DFT results

Compound, Space group, Theory, "Conventional cell volume (hexagonal axes, 30 atoms) [Å³]", Volume per atom [Å³]
Hg4SnSe4Te, R3m, vdW-DF-C09, 736.7, 24.56